Ba2Zn2F9 (No. 62) / r2SCAN meta-GGA / g(EF) 0.28 per eV per atom
Fr2KYCl6 (No. 225) / DFT (PBEsol) / shear modulus (VRH average) 7.34 GPa / isotropic Young's modulus in the Voigt–Reuss–Hill (VRH) scheme 19.39 GPa / C11 43.20 GPa / C12 5.59 GPa / C44 3.43 GPa